DFT results

compound & symmetry & functional & result \\
\hline
ordered Ni3In0.2Al0.8 & P4/mmm & r²SCAN & electron occupation of the 3p subshell per aluminum atom 2.4; occupied Al 3p band centre relative to EF -4.34 eV \\
RbK2GaI4 & P2/m & r²SCAN+rVV10 & electron occupation of the 4p subshell per gallium atom 1.0; electron occupation of the 5p subshell per iodine atom 5.6; VBM-referenced center of mass of the occupied I 5p partial DOS -1.20 eV \\
BaNi2Bi2 & C2/m & r²SCAN & electron occupation of the 5p subshell per barium atom 6.0; occupied Ba 5p band centre relative to EF -13.95 eV; electron occupation of the 3d subshell per nickel atom 9.0; occupied Ni 3d band centre relative to EF -1.53 eV; electron occupation of the 6s subshell per bismuth atom 1.8; occupied Bi 6s band centre relative to EF -11.26 eV \\
NH4MnF3 & Pnma & r²SCAN+U & electron occupation of the 2p subshell per nitrogen atom 4.2; VBM-referenced center of mass of the occupied N 2p partial DOS -7.99 eV; electron occupation of the 1s subshell per hydrogen atom 0.4; VBM-referenced center of mass of the occupied H 1s partial DOS -8.07 eV; electron occupation of the 3d subshell per manganese atom 5.1; VBM-referenced center of mass of the occupied Mn 3d partial DOS -1.57 eV \\
La6GeN4 & Cmcm & r²SCAN & electron occupation of the 5d subshell per lanthanum atom 1.7; occupied La 5d band centre relative to EF -2.26 eV; electron occupation of the 4f subshell per lanthanum atom 0.2; occupied La 4f band centre relative to EF -2.20 eV; electron occupation of the 4s subshell per germanium atom 1.4; occupied Ge 4s band centre relative to EF -7.83 eV \\
Tl3Cd2NpSe6 & C2/m & r²SCAN+rVV10 & electron occupation of the 6s subshell per thallium atom 1.9; electron occupation of the 6p subshell per thallium atom 1.0; electron occupation of the 4d subshell per cadmium atom 10; electron occupation of the 6d subshell per neptunium atom 2.4 \\
NbGa3 & I4/mmm & r²SCAN & electron occupation of the 4d subshell per niobium atom 4.6; occupied Nb 4d band centre relative to EF -2.66 eV; electron occupation of the 4s subshell per gallium atom 1.0; occupied Ga 4s band centre relative to EF -7.13 eV; electron occupation of the 4p subshell per gallium atom 2.0; occupied Ga 4p band centre relative to EF -4.49 eV \\
TiOF & Pmmn & r²SCAN+U+rVV10 & electron occupation of the 3d subshell per titanium atom 2.0; VBM-referenced center of mass of the occupied Ti 3d partial DOS -3.28 eV; electron occupation of the 2p subshell per oxygen atom 5.0; VBM-referenced center of mass of the occupied O 2p partial DOS -4.86 eV; electron occupation of the 2p subshell per fluorine atom 5.6; VBM-referenced center of mass of the occupied F 2p partial DOS -6.10 eV \\
LaYPt4Ge4 & P4mm & r²SCAN & electron occupation of the 5d subshell per lanthanum atom 2.2; occupied La 5d band centre relative to EF -2.90 eV; electron occupation of the 4f subshell per lanthanum atom 0.2; occupied La 4f band centre relative to EF -2.26 eV; electron occupation of the 4d subshell per yttrium atom 2.0; occupied Y 4d band centre relative to EF -2.73 eV \\
C14H15FO3S & P-1 & r²SCAN+rVV10 & electron occupation of the 2p subshell per carbon atom 2.7; VBM-referenced center of mass of the occupied C 2p partial DOS -5.03 eV; electron occupation of the 1s subshell per hydrogen atom 0.6; VBM-referenced center of mass of the occupied H 1s partial DOS -5.14 eV; electron occupation of the 2p subshell per oxygen atom 4.4; VBM-referenced center of mass of the occupied O 2p partial DOS -5.14 eV \\
Ba4CrSn3O12 & Im-3m & r²SCAN+U & electron occupation of the 5p subshell per barium atom 5.9; VBM-referenced center of mass of the occupied Ba 5p partial DOS -10.63 eV; electron occupation of the 3d subshell per chromium atom 4.0; VBM-referenced center of mass of the occupied Cr 3d partial DOS -2.89 eV; electron occupation of the 5s subshell per tin atom 0.6; VBM-referenced center of mass of the occupied Sn 5s partial DOS -7.26 eV \\
C7H10ClN3O3S & P-1 & r²SCAN+rVV10 & electron occupation of the 2p subshell per carbon atom 2.7; VBM-referenced center of mass of the occupied C 2p partial DOS -4.78 eV; electron occupation of the 1s subshell per hydrogen atom 0.6; VBM-referenced center of mass of the occupied H 1s partial DOS -6.81 eV; electron occupation of the 2p subshell per oxygen atom 4.9; VBM-referenced center of mass of the occupied O 2p partial DOS -3.28 eV \\